Calculated properties

When MgBePb2P4 (I-4) is calculated with r²SCAN, the conventional cell volume (Z = 2) is 376.1 Å³.